Simulation summary

hexagonal U2Co3Ge (space group No. 194) | r2SCAN | 1D u_rms(U) at 0 K 0.029 angstrom | 1D u_rms(Co) at 0 K 0.041 angstrom | 1D u_rms(Ge) at 0 K 0.036 angstrom
SrPdIrO6 (space group P-31c) | r2SCAN | 1D u_rms(Sr) at 0 K 0.042 angstrom | 1D u_rms(Pd) at 0 K 0.031 angstrom | 1D u_rms(Ir) at 0 K 0.028 angstrom | 1D u_rms(O) at 0 K 0.057 angstrom